DFT results

| crystal | symmetry | functional | result |
|---|---|---|---|
| V₆As₅P | P6̄2m | optB88-vdW | cell volume V (12 atoms) 183.8 Å³ |
| CaGa₂Ge₂ (calcium gallium germanide) | P3̄m1 | r²SCAN | cell volume V (Z = 1) 108.1 Å³ |
| Sr-In-Ga-Pb compound Sr₂In₂GaPb | P3m1 | GGA-PBE | cell volume V (Z = 1) 189.4 Å³ |
| AgSbSn | R3̄m | LDA | cell volume V (hexagonal axes, 18 atoms) 441.8 Å³; volume per atom 24.54 Å³ |
| L12 PdAu₃ | Pm3̄m | PET-OMat-S (machine-learned potential) | cell volume V (4 atoms) 68.82 Å³ |
| Sr2MgAg2 | C2/m | r²SCAN | cell volume V (Z = 4) 597.6 Å³ |
| Zr-Pd-Ga compound ZrPd₆Ga | Amm2 | r²SCAN | cell volume V 737.7 Å³; number of atoms in the cell 48 |
| Sr₂Ni₂O₅ (strontium nickel oxide) | Ima2 | r²SCAN | cell volume V 464.0 Å³; number of atoms in the cell 36 |
| KTP-type AgTiO(PO₄) | - | r²SCAN | cell volume V (64 atoms) 828.8 Å³ |
| Cu₂CrVO₄ (copper chromium vanadium oxide) | P2/m | r²SCAN | cell volume V 87.84 Å³; number of atoms in the cell 8 |
| PtBiSe (platinum bismuth selenide) | P2₁3 | GGA-PBEsol | cell volume V (Z = 4) 267.8 Å³ |
| ScTi₂N₃ (scandium titanium nitride) | Immm | rSCAN | cell volume V (12 atoms) 120.3 Å³; volume per atom 10.02 Å³ |
| ThCr2Si2-type SrCo₂P₂ | - | r²SCAN | cell volume V 164.7 Å³; number of atoms in the cell 10 |
| Ba-Pt-Zn compound BaPtZn | P6̄m2 | MACE-MPA-0 (machine-learned potential) | cell volume V (3 atoms) 80.46 Å³ |
| KLaTi₂O₆ (potassium lanthanum titanium oxide) | P4/mmm | GGA-PBEsol | cell volume V (Z = 1) 118.0 Å³ |
| GeO₂ | I4̄m2 | MACE-MPA-0+D3(BJ) (machine-learned potential) | cell volume V 410.4 Å³; number of formula units Z 8 |